First-principles data

wurtzite-derived Zn$_{2}$PN$_{3}$
functional: AMSET without the carriers' screening of phonons (r2SCAN's bands fitted to HSE06's, with spin-orbit coupling)
n-type carrier mobility at 900 K computed with AMSET: 23 cm² V⁻¹ s⁻¹
peak n-type thermoelectric power factor S²σ at 900 K from AMSET: 3.9 μW/(cm K²)
Seebeck coefficient calculated with AMSET at 900 K and an electron concentration of 10¹⁹ cm⁻³: -280 μV K⁻¹
maximum figure of merit zT under electron doping at 900 K using an assumed lattice thermal conductivity: 0.27
AMSET electron mobility along the second-best axis at 900 K: 25 cm² V⁻¹ s⁻¹
electron POP scattering rate at 900 K (undoped crystal): 194.6 per ps

hexagonal ScAgTe$_{2}$ (P6$_{3}$mc), temperature: 900, bands: hse06, carriers: electrons, doping: 19
functional: AMSET without the carriers' screening of phonons (r2SCAN's bands fitted to HSE06's, with spin-orbit coupling)
n-type carrier mobility at 900 K computed with AMSET: 9 cm² V⁻¹ s⁻¹
AMSET electron mobility along the second-best axis at 900 K: 13 cm² V⁻¹ s⁻¹
polar optical phonon (POP) fraction of intrinsic electron scattering at 900 K: 95 %
electron POP scattering rate at 900 K (undoped crystal): 211.3 per ps
electron mobility at n = 10¹⁹ cm⁻³ and 900 K (AMSET): 9 cm² V⁻¹ s⁻¹
σ (AMSET, n$_{e}$ = 10¹⁹ cm⁻³, T = 900 K): 15 S/cm